- rhombohedral La-Am compound La2Am (R-3m): r2SCAN mean interband ε2 from 800 to 2500 nm 44
- AgAu3Ga (P21/m): r2SCAN mean interband ε2 from 800 to 2500 nm 39
- tetragonal Ir-Fe-Ga compound Ir2FeGa (I4/mmm): r2SCAN mean interband ε2 from 800 to 2500 nm 14
- Eu4N2HBr (R-3m): r2SCAN mean interband ε2 from 800 to 2500 nm 8.8
- tetragonal La-Pd-In-Sn compound La2Pd3InSn4 (P-4m2): r2SCAN mean interband ε2 from 800 to 2500 nm 23
- monoclinic Ca-Ir-Ga-Sn compound Ca2Ir2GaSn3 (Cm): r2SCAN mean interband ε2 from 800 to 2500 nm 25
- orthorhombic Mg-Ti-Rh compound Mg2TiRh3 (Cmmm): r2SCAN mean interband ε2 from 800 to 2500 nm 36
- tetragonal palladium copper telluride Pd5Cu2Te (I4/mmm): r2SCAN mean interband ε2 from 800 to 2500 nm 55
- YCuZnGe2 (I-4m2): r2SCAN mean interband ε2 from 800 to 2500 nm 25
- orthorhombic Sr-Pt-Au-Al compound SrPtAuAl5 (Imm2): r2SCAN mean interband ε2 from 800 to 2500 nm 26
- rhombohedral scandium gold aluminum germanide ScAuAl4Ge2 (R-3m): r2SCAN mean interband ε2 from 800 to 2500 nm 14
- tetragonal lanthanum platinum telluride La5PtTe4 (I4/mmm): r2SCAN+rVV10 mean interband ε2 from 800 to 2500 nm 18
- SrNiZnGe2 (I-4m2): r2SCAN mean interband ε2 from 800 to 2500 nm 15
- ZrPd2Pt5 (Fmmm): r2SCAN mean interband ε2 from 800 to 2500 nm 62
- hexagonal Dy-Ga compound DyGa2 (P6/mmm): r2SCAN mean interband ε2 from 800 to 2500 nm 9.9
- monoclinic Hf-Al compound Hf3Al7 (C2/m): r2SCAN mean interband ε2 from 800 to 2500 nm 37